DFT results

* Hf2Ge3Si (space group Pmma): the bands' velocities (r2SCAN, with PBEsol's spin-orbit correction) plasma frequency (r2SCAN, with any SOC correction) 3.90 eV
* La3Bi2Te (lanthanum bismuth telluride) (space group Immm), spin-orbit: if heavy: the bands' velocities (r2SCAN, with PBEsol's spin-orbit correction) plasma frequency (r2SCAN, with any SOC correction) 3.13 eV